Computed values

Mg6ZrO8 in Fm-3m; DFT-r2SCAN; centre wavenumber of the strongest Raman band 689 cm⁻¹; area percentage of the strongest Raman peak 76; absolute Raman efficiency of the dominant peak 56 ×10⁻⁹ per cm per sr; total Raman scattering efficiency S 73 ×10⁻⁹ per cm per sr; average high-frequency dielectric constant ε∞ 3.19
wurtzite BeO, +2% [1-100] uniaxial strain; r2SCAN+D3(BJ); theoretical minimum direct band gap 8.493 eV; vs observed: unstrained BeO (P63mc): band gap 10.6 eV
NaTl-type LiZn(111) surface in Fd-3m; DFT-r2SCAN; surface energy per unit area 0.74 J/m2
ZnRu2O5 in Pmn21; DFT-r2SCAN; theoretical band gap 0.00 eV
Hf3Ni4Bi2Sb2 in I-42m; DFT-r2SCAN; Bi quadrupolar coupling magnitude 247 MHz; Bi NQR frequency ν_NQR (highest line) 40.8 MHz; Vzz(Sb) 5.09 ×10²¹ V/m²; η of the EFG at Sb 0.74; Sb quadrupolar coupling magnitude 66.8 MHz; Sb NQR frequency ν_NQR (highest line) 18.4 MHz
La4Ti5O2S12 in Amm2; DFT-r2SCAN; volume magnetization μ0M 0.051 T
tetragonal bismuth oxyselenide (101) on top of ε-GaSe(0001); r2SCAN+rVV10; work of separation W_sep 0.266 J/m2; shortest distance across the interface 3.37 Å; interface dipole (ID) -0.0134 eV
Cu6ZnAl5 in Immm; DFT-r2SCAN (remark: metallic, and in good metals electrons carry most of the heat); Pugh's ductility index (B/G) 4.00; P-wave velocity VP 5.36 km s⁻¹; vt 2.32 km s⁻¹; vm 2.62 km s⁻¹; Debye characteristic temperature 334 K; minimum lattice thermal conductivity 1.0 W/mK